First-principles data

crystal & symmetry & case & theory & remark & maximum power factor per unit relaxation time (PF/τ) at 300 K [×10¹⁰ W/(m K² s)] & maximum power factor per unit relaxation time (PF/τ) at 600 K [×10¹⁰ W/(m K² s)] & maximum power factor per unit relaxation time (PF/τ) at 900 K [×10¹⁰ W/(m K² s)] \\
\hline
SrCaZnAsP & Cmc2$_{1}$ & n-type carriers & r²SCAN with spin–orbit coupling & - & 4.6 & 14 & 25 \\
Tl$_{2}$Au$_{2}$P$_{2}$Se$_{6}$ & C2/m & holes & r²SCAN with spin–orbit coupling & The undoped crystal's own electrons and holes change the coefficient by 10 μV/K or more up to 10¹⁸ per cm³ at 900 K, and the second set's often at heavier doping and lower temperature too. Those values hang on the gap, and on giving electrons and holes the same relaxation time. r2SCAN usually makes a gap too narrow. HSE06 gives these bands a gap of 1.55 eV & 11 & 22 & 27 \\